With r2SCAN meta-GGA, we obtain for Co3NiSi4 (space group Pm, #6) a bulk modulus of 195 GPa.